formula & symmetry & system & method & remark & result \\
\hline
cesium copper manganese chloride Cs3Cu2MnCl9 & P-3m1 & - & r²SCAN+U+rVV10 & - & shortest Cu–Cl bond length 2.44 Å; shortest Mn–Cl bond length 2.50 Å; shortest Cs–Cl bond length 3.49 Å \\
Ni3In2 intermetallic & P-3m1 & - & MS0 & - & DOS near E_F (about ±0.2 eV) 0.771 states/eV per atom \\
MnCrVO4 & Imma & - & r²SCAN+U & - & m_e*[010] 5.7 m_e; electron effective mass m_e* along the a direction 6.3 m_e; effective electron mass in the c direction 6.7 m_e \\
Cs4H2BrF & Imma & - & r²SCAN+rVV10 & - & F 2p electron count per atom (filled states) 5.8; occupied F 2p band center relative to the valence band maximum -2.90 eV \\
non-crystalline O66.67Hf16.67Si16.67 & - & interstitial Ru atom & HSE06 & this method missed its lab check; a learned potential made the glass & standard deviation of the site distribution of vertical levels for the +3 to +2 transition, referenced to the valence band top 0.40 eV; standard deviation of the site distribution of vertical levels for the +2 to +1 transition, referenced to the valence band top 0.32 eV; standard deviation of the site distribution of vertical levels for the +1 to +2 transition, referenced to the valence band top 0.40 eV; standard deviation of the site distribution of vertical levels for the +1 to 0 transition, referenced to the valence band top 0.50 eV; standard deviation of the site distribution of vertical levels for the 0 to +1 transition, referenced to the valence band top 0.43 eV \\
Ti6Mn5Co intermetallic & Immm & - & r²SCAN+SOC & - & Co orbital magnetic moment (spin quantization axis along a) 0.040 μB \\
Ba2InSbSe5 & Cmc2_1 & - & r²SCAN+SOC & The undoped crystal's own electrons and holes change the coefficient by 10 μV/K or more up to 10¹⁸ per cm³ at 900 K, and the second set's often at heavier doping and lower temperature too. Those values hang on the gap, and on giving electrons and holes the same relaxation time. r2SCAN usually makes a gap too narrow. HSE06 gives these bands a gap of 1.45 eV & intrinsic a-axis conductivity per unit relaxation time (σ_a/τ) at T = 600 K 0.00017 ×10¹⁸ per Ω m s; intrinsic a-axis conductivity per unit relaxation time (σ_a/τ) at T = 900 K 0.014 ×10¹⁸ per Ω m s; intrinsic σ/τ along b at 600 K 2.7e-05 ×10¹⁸ per Ω m s; intrinsic σ/τ along b at 900 K 0.0013 ×10¹⁸ per Ω m s; c-axis electrical conductivity per relaxation time σ/τ of the undoped material at 600 K 8.1e-05 ×10¹⁸ per Ω m s; c-axis electrical conductivity per relaxation time σ/τ of the undoped material at 900 K 0.0051 ×10¹⁸ per Ω m s \\
barium zinc zirconium nitride BaZnZr2N4 & Cmcm & - & r²SCAN & - & E_above_hull 0.0 meV/atom; energy of cohesion 5.59 eV/atom; ρ 6.59 g/cm³ \\
Ni2Zn11 & I-43m & - & r²SCAN & - & elastic stiffness constant C11 228 GPa; elastic stiffness constant C12 63.8 GPa; elastic stiffness constant C44 42.4 GPa \\
Sc2Zr2Co2In5 & P2/m & - & r²SCAN & - & Sc 3d projected DOS at the Fermi level (states/eV per Sc atom) 0.70; Zr 4d projected DOS at the Fermi level (states/eV per Zr atom) 0.63; Co 3d projected DOS at the Fermi level (states/eV per Co atom) 0.38; In 5s projected DOS at the Fermi level (states/eV per In atom) 0.034; In 5p projected DOS at the Fermi level (states/eV per In atom) 0.36 \\
Cu3Sn(021) (Pmmn)/SrSe(100) (Fm-3m) interface & - & - & r²SCAN+rVV10 & - & shortest distance across the interface 2.54 Å; dipole potential step across the interface 1.48 eV \\
double perovskite Ca2AlNbO6 & - & at 600 K & r²SCAN & - & κ_L 3.7 W/(m·K); lattice contribution to thermal conductivity in the isotopically pure limit 3.7 W/(m·K); κ_lat (grain size 100 nm) 3.2 W/(m·K); phonon thermal diffusivity D_ph 1.1 mm²/s; heat capacity at constant volume (C_v) 3.46 MJ/(m³ K); heat-capacity-weighted anharmonic linewidth-to-frequency ratio in percent 4.4 \\